DFT results

r2SCAN+rVV10 predicts that tetragonal Sr3CaS4 (space group #123) has a vib. entropy (50 K) of 20.8 J/(mol K), a vib. entropy (100 K) of 80.8 J/(mol K), a vib. entropy (200 K) of 186.4 J/(mol K), a vib. entropy (298 K) of 258.4 J/(mol K), a vib. entropy (600 K) of 393.6 J/(mol K) and a vib. entropy (1000 K) of 494.4 J/(mol K).
r2SCAN meta-GGA predicts that kyanite-type Al2GeO5 (space group P-1) has a vib. entropy (50 K) of 1.6 J/(mol K), a vib. entropy (100 K) of 12.8 J/(mol K), a vib. entropy (200 K) of 53.6 J/(mol K), a vib. entropy (298 K) of 97.6 J/(mol K), a vib. entropy (600 K) of 207.2 J/(mol K) and a vib. entropy (1000 K) of 300.8 J/(mol K).
r2SCAN meta-GGA predicts that distorted antiperovskite Ca3AsN has a vib. entropy (50 K) of 14.5 J/(mol K), a vib. entropy (100 K) of 48.0 J/(mol K), a vib. entropy (200 K) of 106.5 J/(mol K), a vib. entropy (298 K) of 149.0 J/(mol K), a vib. entropy (600 K) of 231.0 J/(mol K) and a vib. entropy (1000 K) of 294.0 J/(mol K).
r2SCAN+rVV10 predicts that trigonal BSeF (space group #156) has a vib. entropy (50 K) of 7.5 J/(mol K), a vib. entropy (100 K) of 21.0 J/(mol K), a vib. entropy (200 K) of 46.5 J/(mol K), a vib. entropy (298 K) of 66.9 J/(mol K), a vib. entropy (600 K) of 110.1 J/(mol K) and a vib. entropy (1000 K) of 145.8 J/(mol K).